Calculated properties

Compound & Symmetry & Theory & Result \\
\hline
PbWF5 & C2/c & r2SCAN+U & conventional cell volume 494.5 Å³; number of atoms in the cell 28 \\
Ti3Ni2Ga & P4/mmm & HSE06 & volume of the unit cell 84.91 Å³; number of atoms in the cell 6 \\
WMo & R3 & r²SCAN & unit cell volume (hexagonal axes) 384.2 Å³; number of formula units Z 12 \\
Ca2Co2Ga & Immm & r²SCAN & unit cell volume 195.2 Å³; number of formula units Z 2 \\